Simulation summary

DFT (LDA) predicts that Na2LiCoH6 (#225) has a unit-cell volume (40 atoms) of 325.8 Å³.